Calculated properties

[r²SCAN+rVV10] MgRb3Cs3Cl8 [R-3m, rhombohedral]: cell volume (hexagonal axes, Z = 3) = 1708 Å³, volume per atom = 37.95 Å³
[rVV10] GaAlMg3Se6 [R3m, rhombohedral]: volume of the conventional unit cell (hexagonal axes, 33 atoms) = 836.0 Å³, volume per atom = 25.33 Å³
[rVV10] SiGeS4 [P-3m1, trigonal]: unit-cell volume = 234.5 Å³, number of formula units Z = 2
[DFT-r2SCAN] GaSc2YC [P4/mmm, tetragonal]: conventional cell volume (Z = 1) = 97.64 Å³
[SevenNet-0 (machine-learned potential)] NiFeO2 [P3m1, trigonal]: volume of the unit cell (Z = 3) = 121.6 Å³
[MACE-MPA-0 (machine-learned potential)] CoNi3Al3 [Imm2]: volume of the unit cell = 170.1 Å³, number of atoms in the cell = 14
[DFT-r2SCAN] Cr2BaO4 [Pmmn, orthorhombic]: volume of the unit cell = 375.8 Å³, number of formula units Z = 4
[r²SCAN+rVV10] Ca3N2 [P-3m1, trigonal]: cell volume (5 atoms) = 84.56 Å³
[MACE-MPA-0 (machine-learned potential)] Al2InW [I4/mmm, tetragonal]: cell volume = 128.9 Å³, number of formula units Z = 2, volume per atom = 16.11 Å³
[r²SCAN+rVV10] BiTlTe2 [P-3m1, trigonal]: volume of the unit cell = 418.8 Å³, number of atoms in the cell = 12
[optB86b-vdW] 4Hb-TaS2: volume of the unit cell = 227.9 Å³, number of formula units Z = 4, volume per atom = 18.99 Å³
[DFT-r2SCAN] SnTi4Sb [I4mm, tetragonal]: volume of the conventional unit cell (Z = 2) = 228.5 Å³, volume per atom = 19.04 Å³
[DFT-HSE06] beta-BBO (BaB2O4): unit cell volume (hexagonal axes, 126 atoms) = 1765 Å³
[DFT-r2SCAN] Ta3TiC [P4/nmm, tetragonal]: volume of the unit cell = 151.7 Å³, number of formula units Z = 2, volume per atom = 15.17 Å³
[DFT-PBEsol] Pb2CsCl5 [Immm, orthorhombic]: unit cell volume (16 atoms) = 483.1 Å³
[DFT-PBEsol] OsRu8As6 [R-3]: conventional cell volume (hexagonal axes, Z = 3) = 675.3 Å³
[MACE-MPA-0 (machine-learned potential)] BiSrBa [Imm2, orthorhombic]: cell volume (Z = 4) = 511.4 Å³
[r²SCAN+U] Fe3O2F5 [C2221, orthorhombic]: conventional cell volume = 448.8 Å³, number of atoms in the cell = 40
[DFT-PBE] AlIn2P2As [Imm2, orthorhombic]: conventional cell volume (Z = 2) = 306.2 Å³
[DFT-r2SCAN] thenardite (Na2SO4) [Fddd, orthorhombic]: volume of the unit cell = 693.8 Å³, number of atoms in the cell = 56
[DFT-r2SCAN] Zn2Ni2Sr3P4 [P-3m1, trigonal]: cell volume V (Z = 1) = 220.7 Å³, volume per atom = 20.06 Å³
[DFT-r2SCAN] InBPAs [R3m, rhombohedral]: cell volume V (hexagonal axes, 12 atoms) = 223.5 Å³
[DFT-PBEsol] Ba2CaS3 [Immm]: unit cell volume = 344.9 Å³, number of atoms in the cell = 12
[DFT-r2SCAN] GeSn2N4 [P21/m]: volume of the unit cell = 213.0 Å³, number of formula units Z = 2, volume per atom = 15.21 Å³
[r²SCAN+rVV10] BaBe2Sb2 [P-3m1]: unit cell volume (5 atoms) = 125.9 Å³, volume per atom = 25.18 Å³
[EAM (force field)] AuAg3Ta8 [P1, triclinic] (remark: doubtful: it relaxed to a cell whose proportions differ from the given one's by over 8%): volume of the conventional unit cell (12 atoms) = 219.5 Å³, volume per atom = 18.29 Å³
[vdW-DF2] GeSb2Se4 [R3m, rhombohedral]: volume of the conventional unit cell (hexagonal axes) = 650.0 Å³, number of atoms in the cell = 21, volume per atom = 30.95 Å³
[AM05] rock-salt RbF: unit cell volume (8 atoms) = 184.2 Å³, volume per atom = 23.03 Å³
[DFT-PBEsol] NaCl-type NaBr: volume of the unit cell = 209.0 Å³, number of formula units Z = 4
[MS2] Cr2GeC MAX phase: cell volume V = 91.28 Å³, number of formula units Z = 2
[SevenNet-l3i5 (machine-learned potential)] SrLaRh [Cmcm]: volume of the conventional unit cell (Z = 4) = 399.6 Å³, volume per atom = 33.30 Å³
[DFT-r2SCAN] Sn2CSi5 [P-42m]: cell volume V (8 atoms) = 162.0 Å³